DFT results

| Crystal | Space group | System | Method | Result | lab value |
|---|---|---|---|---|---|
| IrCa2Si2 | C2/m, no. 12 | - | r2SCAN | elastic constant C44 62.7 GPa; elastic constant C55 49.6 GPa; elastic constant C66 57.6 GPa; elastic constant C15 -17.1 GPa; elastic constant C25 4.9 GPa; elastic constant C35 -1.1 GPa | - |
| Co2CaH6 | P6/mmm, no. 191 | - | r2SCAN | shear modulus G 45 GPa; Young's modulus (Y) 113 GPa | - |
| ordered Zr0.5Ti0.5Si | Pmm2, no. 25 | pressure: 6 GPa | r2SCAN | atomic volume 15.7 A^3/atom | - |
| FeCl2 (ferrous chloride) | C2/m, no. 12 | - | HSE06 | optical permittivity ε_opt 3.36; refractive index n 1.83; refractive index anisotropy (Δn) 0.197; normal-incidence reflectance below the band gap 0.086; electronic polarisability 6.79 Å³ per formula unit | FeCl2 (R-3m): refractive index = 1.567 (at 589 nm, 298 K) |
| BaCaInGa | F-43m | - | r2SCAN | Ba 5d PDOS at EF (states/eV/Ba atom) 0.30; Ca 3d PDOS at EF (states/eV/Ca atom) 0.25; In 5s PDOS at EF (states/eV/In atom) 0.034; In 5p PDOS at EF (states/eV/In atom) 0.48; Ga 4s PDOS at EF (states/eV/Ga atom) 0.055; Ga 4p PDOS at EF (states/eV/Ga atom) 0.48 | - |
| ZnZr6Sc | Amm2, no. 38 | - | r2SCAN | unscreened plasma energy of the conduction electrons 2.05 eV; unscreened plasma energy (minimum over polarisation directions) 1.85 eV; energy of the lowest plasmon mode 15.37 eV; plasmonic quality factor −ε1/ε2 at 633 nm 0.11; total solar absorptance of an opaque surface 37 %; luminous transmittance T_lum for a 10 nm thin film 20 % | - |
| I4/mmm WSi2(110) on P63mc MgTe(10-10) | - | - | r²SCAN+rVV10 | closest atomic contact across the interface 2.74 Å; interfacial dipole -0.29 eV | - |
| As2Te3 (arsenic telluride) | Ia-3, no. 206 | - | r²SCAN+D4 | formation energy per atom 0.09 eV/atom | As2Te3 (monoclinic, C2/m): formation enthalpy = -37.7 kJ/mol (298.15 K) |
| ScBiY2O6 | R-3, no. 148 | - | r2SCAN | optical permittivity ε_opt 4.68; minimum optical phonon frequency at q = 0 60 1/cm; frequency of the highest optical mode at the Γ point (LO–TO splitting included) 618 1/cm | - |
| PuU2Na2Se6 | C2/m, no. 12 | - | r²SCAN+rVV10 | formation energy per atom -1.62 eV/atom | - |
| InLiF3(010) surface | P-1, no. 2 | 9.5 Å thick film | PBEsol | E_vac − EF 5.53 eV | - |
| Pd2Ba3Sb3 | Cmcm, no. 63 | - | r²SCAN+rVV10 | mean Bader charge on barium atoms 1.29 e; mean Bader charge on palladium atoms -0.73 e; mean Bader charge on antimony atoms -0.80 e | - |